{"compound": "La12Ru6Sn", "space_group": "Im-3", "method": "DFT (r2SCAN)", "interband ε2 (0.5 eV)": 52, "interband ε2 (0.75 eV)": 40, "interband ε2 (1 eV)": 35, "interband ε2 (1.25 eV)": 35, "interband ε2 (1.5 eV)": 33, "interband ε2 (2 eV)": 23}
{"compound": "Zn₂V₂O₇(110)/WS₂(0001) junction", "method": "r2SCAN+rVV10", "work of separation [J/m²]": 0.27, "shortest distance across [Å]": 2.97, "interface dipole [eV]": 0.10}
{"compound": "Pu2SeS2", "space_group": "Immm", "method": "r2SCAN+rVV10", "distance to the next valence band of its spin [eV]": 0.00}
{"compound": "Sc3Ni2In4", "space_group": "P-6", "method": "DFT (r2SCAN)", "remark": "metallic, and in good metals electrons carry most of the heat", "bulk over shear modulus": 1.63, "longitudinal sound speed [km/s]": 4.94, "transverse sound speed [km/s]": 2.87, "mean sound speed [km/s]": 3.18, "Debye temperature [K]": 354, "minimum lattice thermal conductivity [W/(m K)]": 0.83}
{"compound": "Pt₂YO₄", "space_group": "I4₁/a", "method": "DFT (r2SCAN)", "wavelength (dip in reflectance) [nm]": 520, "reflectance (dip in reflectance) [%]": 10}
{"compound": "Ta7Nb5", "space_group": "Cmmm", "method": "DFT (r2SCAN)", "mean Bader charge (Ta) [e]": -0.06, "mean Bader charge (Nb) [e]": 0.08}
{"compound": "Sn₄Au₃PtCa₂", "space_group": "P4̄m2", "method": "DFT (r2SCAN)", "density [g/cm³]": 9.34}
{"compound": "La6P2Te3Se", "space_group": "C2/m", "method": "r2SCAN+rVV10", "permittivity at 633 nm (ε1)": 3.6, "permittivity at 633 nm (ε2)": 1.7}
{"compound": "MoZnMg₂O₆", "space_group": "R3", "system": "conduction-band electrons", "method": "r2SCAN + SOC", "highest power factor over relaxation time (300 K) [×10¹⁰ W/(m K² s)]": 29, "highest power factor over relaxation time (600 K) [×10¹⁰ W/(m K² s)]": 30, "highest power factor over relaxation time (900 K) [×10¹⁰ W/(m K² s)]": 25}
{"compound": "BaSi7N10", "space_group": "Pc", "system": "interstitial Si, in the growth that favours it most", "method": "r2SCAN with HSE06 band edges", "remark": "further charges may be stable", "formation energy with Fermi level in mid gap [eV]": 4.92}
{"compound": "LiZnSbO4", "space_group": "I-4", "method": "hybrid DFT (HSE06)", "formation energy [eV/atom]": -1.48}
{"compound": "(100) Ga₂Fe₅B₂ surface", "space_group": "Cmce", "system": "top layer Ga, then 2 Fe", "method": "DFT (r2SCAN)", "outer atoms move out from slab middle (Ga) [Å]": -0.19}
{"compound": "Na3Li3MnI8", "space_group": "R-3m", "method": "r2SCAN+U+rVV10", "energy above hull [meV/atom]": 9, "density [g/cm³]": 4.15, "formation energy with spin-orbit coupling [eV/atom]": -1.280}
{"compound": "NiPr₃", "space_group": "Pnma", "method": "DFT (r2SCAN)", "bulk modulus [GPa]": 38}
{"compound": "Ti₂O", "space_group": "Cmcm", "method": "DFT (r2SCAN)", "formation energy [eV/atom]": -1.94}
{"compound": "ordered Mo₃Mg₀.₅Cd₀.₅", "space_group": "Pm3̄", "system": "superlattice with 1/1 periodicity", "method": "PET-OMat-S (machine-learned potential)", "volume [Å³/atom]": 16.3}
{"compound": "Ga₂Zn₃Se₆", "space_group": "R3", "method": "DFT (r2SCAN)", "rms displacement at 298 K (Zn, c) [Å]": 0.119, "rms displacement at 298 K (Zn, perpendicular to c) [Å]": 0.115, "rms displacement at 298 K (Ga, c) [Å]": 0.102, "rms displacement at 298 K (Ga, perpendicular to c) [Å]": 0.105, "rms displacement at 298 K (Se, c) [Å]": 0.101, "rms displacement at 298 K (Se, perpendicular to c) [Å]": 0.102}
{"compound": "CdAg₂O₄", "space_group": "I4₁/a", "system": "at 600 kelvin", "method": "DFT (r2SCAN)", "median free path (heat carriers) [nm]": 14, "median speed (heat carriers) [km/s]": 2.4, "median lifetime (heat carriers) [ps]": 5.3}
{"compound": "Pd₁₁Zr₉", "space_group": "I4/m", "system": "4 GPa", "method": "DFT-PBEsol", "density of states within about 0.4 eV of the Fermi level [states/eV per atom]": 0.855}
{"compound": "ZnCa", "space_group": "Pm3̄m", "method": "AM05", "calculated band gap [eV]": 0.00}
{"compound": "ordered BaCuSb₀.₅As₀.₅", "space_group": "P6̄m2", "method": "r2SCAN+rVV10", "nearest neighbours (Cu–As) [Å]": 2.57, "nearest neighbours (Cu–Sb) [Å]": 2.57, "nearest neighbours (Ba–Cu) [Å]": 3.41}
{"compound": "α-quartz GeO₂", "system": "+3% (0001) biaxial strain", "method": "hybrid DFT (HSE06)", "calculated band gap [eV]": 5.35, "experiment": "unstrained GeO2 (hexagonal, quartz type, P3121): band gap 6.6 eV"}
{"compound": "Co₂Zr₈C", "space_group": "C2/m", "method": "DFT (r2SCAN)", "reflectance (450 nm) [%]": 51, "reflectance (550 nm) [%]": 53, "reflectance (633 nm) [%]": 55, "reflectance (650 nm) [%]": 56}
{"compound": "Cm₃NbO₇", "space_group": "Cmcm", "method": "DFT (r2SCAN)", "energy above hull [meV/atom]": 8, "cohesive energy [eV/atom]": 6.83, "density [g/cm³]": 10.01, "net moment [μB per formula unit]": 0.00, "formation energy with spin-orbit coupling [eV/atom]": -3.388}
{"compound": "InSrAs", "space_group": "Pnma", "method": "HSE06 + SOC", "undoped conductivity over relaxation time (300 K) [×10¹⁸ per Ω m s]": 32, "undoped conductivity over relaxation time (600 K) [×10¹⁸ per Ω m s]": 35, "undoped conductivity over relaxation time (900 K) [×10¹⁸ per Ω m s]": 41}
{"compound": "AlTeF", "space_group": "P1̄", "method": "DD-RSH-CAM", "calculated smallest direct gap [eV]": 3.428}
{"compound": "InNb₈Na", "space_group": "P4/nmm", "method": "r2SCAN+rVV10", "shear modulus [GPa]": 20, "Young's modulus [GPa]": 56}
{"compound": "Cu₂C₄N₂H₃SCl", "space_group": "P1̄", "method": "r2SCAN + SOC", "valence spin splitting [meV]": 0.00, "valence spin splitting coefficient α [eV Å]": 0.00, "conduction spin splitting [meV]": 0.00, "conduction spin splitting coefficient α [eV Å]": 0.00}
{"compound": "interface of Al₀.₃₇₅Ga₀.₆₂₅As₀.₈₇₅P₀.₁₂₅ with AlAs, pseudomorphic on GaAs(110)", "method": "HSE06 + SOC", "electron barrier from the first layer into the second [eV]": -0.238, "hole barrier from the first layer into the second [eV]": 0.317, "calculated first layer's gap [eV]": 1.890, "calculated second layer's gap [eV]": 1.969}
{"compound": "double perovskite UMgBa₂O₆", "method": "DFT (r2SCAN)", "shear modulus [GPa]": 62.3, "Young's modulus [GPa]": 158, "Poisson ratio": 0.27, "density [g/cm³]": 7.12, "hydrostatic bulk modulus [GPa]": 116, "universal anisotropy index": 0.10}
{"compound": "AlBN₂", "space_group": "P4̄m2", "system": "10 GPa", "method": "WC", "calculated band gap [eV]": 2.99}
{"compound": "MnAgF₄", "space_group": "I4₁md", "method": "r2SCAN+U", "mean spins with what they induce (Mn) [μB]": 4}